- CoMnP₂ in Pmc2₁, No. 26: r2SCAN magnetic moment 0.00 μB/formula unit
- Zr4CoGa3 in Pmm2: r2SCAN total spin moment 0.00 μB/formula unit
- Ir₃AlBa₂O₁₂ in R3̄m, No. 166: r2SCAN total magnetic moment 0.00 μB per formula unit
- Pb₁₂ZrK₁₆O₄ in P4̄3n, No. 218: r2SCAN+rVV10 net magnetic moment 0.00 μB per formula unit
- FeCaN in P4₂/mmc, No. 131: r2SCAN magnetic moment 0.00 μB per formula unit
- Bi₃Cs₂Sb in R3̄m, No. 166: r2SCAN total magnetic moment per formula unit 0.00 μB
- PrNi2In in Pmma: r2SCAN (remark: another spin order may be lower) magnetic moment 2.15 μB/formula unit
- K₂CaC₂O₆ in R3̄m, No. 166: HSE06 magnetic moment per formula unit 0.00 μB